{"formula": "FePtPaO6", "sg": "P-31c", "xc": "r²SCAN+U", "volume [Å³ per atom]": 12.0}
{"formula": "AuGaO2", "sg": "I-4m2, tetragonal", "xc": "DFT-r2SCAN", "volume [Å³ per atom]": 14.7}
{"formula": "Ga2Si2O7", "sg": "Fd-3m, cubic", "xc": "OFR2", "energy of formation [eV per atom]": -2.21}
{"formula": "Sn4TeSeS6", "sg": "R3m", "xc": "DFT-PBEsol", "volume [Å³ per atom]": 24.8}
{"formula": "Lu2FeAl4Ge2", "sg": "I4/mmm, tetragonal", "xc": "DFT-r2SCAN", "mean Bader basin volume (Lu) [Å³]": 15.6, "mean Bader basin volume (Fe) [Å³]": 31.9, "mean Bader basin volume (Al) [Å³]": 9.4, "mean Bader basin volume (Ge) [Å³]": 29.6}
{"formula": "InV4Te8", "sg": "C2/m, monoclinic", "xc": "r²SCAN+rVV10", "energy of formation [eV per atom]": -0.49}
{"formula": "ordered Zn0.5Hg0.5S", "sg": "P21/m, monoclinic", "case": "on the lattice of CdHgS2", "xc": "rev-vdW-DF2", "mean electron mass [electron masses]": 0.17}
{"formula": "FeCo4Al5", "sg": "P4/mmm, tetragonal", "xc": "DFT-r2SCAN", "net moment [μB per atom]": 0.00}
{"formula": "Hf8RhPd3", "sg": "P4/mmm, tetragonal", "xc": "DFT-r2SCAN", "wavelength (dip in reflectance) [nm]": 420, "reflectance (dip in reflectance) [%]": 51}
{"formula": "CsRbNpO4", "sg": "I4mm, tetragonal", "xc": "r²SCAN+U", "mean Bader charge (Cs) [e]": 0.85, "mean Bader charge (Rb) [e]": 0.86, "mean Bader charge (Np) [e]": 2.81, "mean Bader charge (O) [e]": -1.13}
{"formula": "La6SbAs2S3", "sg": "C2/m, monoclinic", "xc": "r²SCAN+rVV10", "shear modulus [GPa]": 42.6, "Young's modulus [GPa]": 107, "Poisson ratio": 0.26, "density [g/cm³]": 5.90, "hydrostatic bulk modulus [GPa]": 74.8, "universal anisotropy index": 1.4}
{"formula": "Co2Al3", "sg": "P-3m1", "xc": "DFT-HSE06", "lowest optical phonon at the zone centre (negative if imaginary) [cm⁻¹]": 211.8}
{"formula": "CdAlSbTe", "sg": "R3m, rhombohedral", "xc": "r²SCAN+SOC", "undoped conductivity over relaxation time (a, 900 K) [×10¹⁸ per Ω m s]": 0.0014, "undoped conductivity over relaxation time (c, 900 K) [×10¹⁸ per Ω m s]": 0.00085}
{"formula": "Sr2PdZn3", "sg": "Fmmm", "xc": "DFT-r2SCAN", "states at the Fermi level per eV per atom of its element (Sr 4d)": 0.56, "states at the Fermi level per eV per atom of its element (Pd 4d)": 0.12, "states at the Fermi level per eV per atom of its element (Zn 3d)": 0.006}
{"formula": "LaRhAsO", "sg": "P4/nmm", "xc": "DFT-PBEsol", "bulk modulus [GPa]": 101}
{"formula": "Fe3Ge2", "sg": "R-3m, rhombohedral", "xc": "DFT-r2SCAN", "volume [Å³ per atom]": 13.8}
{"formula": "Ca2La3Sn3", "sg": "P63/mcm, hexagonal", "xc": "DFT-r2SCAN", "remark": "metallic, and in good metals electrons carry most of the heat", "bulk over shear modulus": 1.45, "longitudinal sound speed [km/s]": 4.03, "transverse sound speed [km/s]": 2.41, "mean sound speed [km/s]": 2.67, "Debye temperature [K]": 247, "minimum lattice thermal conductivity [W/(m K)]": 0.47}
{"formula": "CuGaOS", "sg": "P21/c, monoclinic", "case": "point defect Fe_Cu", "xc": "r²SCAN with HSE06 band edges", "transition level above valence band (+1/0) [eV]": 1.06}
{"formula": "RbMgSbBr6", "sg": "P312", "case": "(11-20) surface, 10.6 Å film", "xc": "DFT-PBEsol", "calculated smallest direct gap [eV]": 2.601}
{"formula": "SrCu2Se2", "sg": "P-3m1, trigonal", "xc": "DFT-r2SCAN", "energy of formation [eV per atom]": -0.98}
{"formula": "Pd7Al3", "sg": "C2/m, monoclinic", "case": "-1.6% biaxial strain in the (010) plane", "xc": "DFT-PBEsol", "density of states within about 0.2 eV of the Fermi level [states/eV per atom]": 0.307, "energy relative to the unstrained cell [meV/atom]": 5.301, "mean in-plane stress, positive in tension [GPa]": -3.866}
{"formula": "Sr2GaGeP", "sg": "P21/m, monoclinic", "xc": "r²SCAN+SOC", "remark": "The undoped crystal's own electrons and holes change the coefficient by 10 μV/K or more up to 10¹⁸ per cm³ at 300 K, up to 10¹⁹ at 600 K and up to 10²⁰ at 900 K, and the second set's often at heavier doping and lower temperature too. Those values hang on the gap, and on giving electrons and holes the same relaxation time. r2SCAN usually makes a gap too narrow. HSE06 gives these bands a gap of 0.39 eV", "undoped Seebeck coefficient (best conducting, 300 K) [μV/K]": 171, "undoped Seebeck coefficient (best conducting, 600 K) [μV/K]": 108, "undoped Seebeck coefficient (best conducting, 900 K) [μV/K]": 84, "undoped Seebeck coefficient (second, 300 K) [μV/K]": -232, "undoped Seebeck coefficient (second, 600 K) [μV/K]": -156, "undoped Seebeck coefficient (second, 900 K) [μV/K]": -117}
{"formula": "La2Cr2C3", "sg": "C2/m, monoclinic", "xc": "DFT-r2SCAN", "mean spins with what they induce (Cr) [μB]": 0.96}
{"formula": "cubic antiperovskite Mg3NAs", "xc": "DSH", "calculated band gap [eV]": 2.35}
{"formula": "Ag2MgSiSe3S", "sg": "Cm, monoclinic", "case": "at 300 K", "xc": "DFT-r2SCAN", "cubic forces at classical thermal displacements percent of harmonic": 22, "four phonon percent of heat carrying phonons scattering": 27, "tunnelling percent of conductivity": 23}
{"formula": "BSe", "sg": "P-3m1, trigonal", "xc": "HSE06+D3", "lowest optical phonon at the zone centre (negative if imaginary) [cm⁻¹]": 132.1}
{"formula": "Na2Ca3Br6Cl2", "sg": "R-3m, rhombohedral", "xc": "r²SCAN+rVV10", "shear modulus [GPa]": 7.1, "Young's modulus [GPa]": 18.9, "Poisson ratio": 0.33, "density [g/cm³]": 2.89, "hydrostatic bulk modulus [GPa]": 18.6, "universal anisotropy index": 1.4}
{"formula": "AgMgCo2F8", "sg": "Amm2, orthorhombic", "xc": "r²SCAN+U", "mean Bader basin volume (Ag) [Å³]": 15.3, "mean Bader basin volume (Mg) [Å³]": 4.5, "mean Bader basin volume (Co) [Å³]": 9.3, "mean Bader basin volume (F) [Å³]": 13.5}
{"formula": "BaGdAgFeO5", "sg": "P4mm, tetragonal", "xc": "DFT-HSE06", "calculated band gap [eV]": 0.21}
{"formula": "Ra2MnMoO6", "sg": "Fm-3m, cubic", "xc": "DFT-HSE06", "sizes of the largest moments within atomic spheres (Mn) [μB]": 4.29}
{"formula": "TiSnO4", "sg": "I41md", "case": "holes", "xc": "r²SCAN+SOC", "Seebeck coefficient at 300 K (doping 1e+18 per cm³) [μV/K]": 567, "Seebeck coefficient at 300 K (doping 1e+19 per cm³) [μV/K]": 370, "Seebeck coefficient at 300 K (doping 1e+20 per cm³) [μV/K]": 182, "Seebeck coefficient at 300 K (doping 1e+21 per cm³) [μV/K]": 53}
{"formula": "Rb2UGeTe4", "sg": "P2/m, monoclinic", "xc": "r²SCAN+rVV10", "band centre from the valence band top (filled shells, Ge 4s) [eV]": -6.91, "electrons per atom (filled shells, Ge 4p)": 2.0, "electrons per atom (filled shells, Te 5s)": 1.7, "band centre from the valence band top (filled shells, Te 5s) [eV]": -10.55, "electrons per atom (filled shells, Te 5p)": 4.6, "band centre from the valence band top (filled shells, Te 5p) [eV]": -2.03}